First-principles data

Crystal, Symmetry, Case, Theory, Frequency at 50% cumulative lattice thermal conductivity [cm-1], Frequency at 90% cumulative lattice thermal conductivity [cm-1]
B₄GeO₇, No. 31, at T = 600 K, r²SCAN, 93, 547
CrO₇P₂Tl, No. 14, at T = 600 K, r2SCAN+U, 111, 473
lead(II) oxide, No. 62, at T = 300 K, r2SCAN+rVV10, 44, 210
apatite-type Ba₅FO₁₂V₃, -, at T = 300 K, r²SCAN, 33, 101
edgarbaileyite (Hg₆O₇Si₂), -, at T = 300 K, r²SCAN, 34, 174
melilite-type Ba₂Ge₂MgO₇, -, at T = 600 K, r²SCAN, 40, 302
Hf₂NiRuSb₂, No. 122, at T = 300 K, r²SCAN, 61, 143
PtS₄Sn, No. 10, at T = 300 K, r2SCAN+rVV10, 70, 126
CaIn2Te4, I422, at 300 K, r2SCAN+rVV10, 34, 164
beta′-molybdenum(VI) oxide, -, at T = 600 K, r²SCAN, 95, 674
Zn3Al2S6, R3, at 600 K, r²SCAN, 41, 87
FHoMoO₄, No. 14, at T = 300 K, r²SCAN, 44, 212